Computed values

r²SCAN run on La2RhSn6 in Amm2, no. 38 finished: mean atoms-in-molecules (AIM) basin volume for La = 24.1 Å3, mean atoms-in-molecules (AIM) basin volume for Rh = 22.8 Å3, mean atoms-in-molecules (AIM) basin volume for Sn = 29.3 Å3
r²SCAN shifted to the HSE06 gap run on KUO3Br in Cmcm finished: refractive index for 589 nm light polarised parallel to the a-axis = 1.86, index of refraction along b at a wavelength of 589 nm = 1.87, nc(589 nm) = 1.97